DFT results

With r2SCAN, we obtain for NaLi₂Se₃S₆ [Imm2] an average distance from S to the nearest atom of 2.138 angstrom.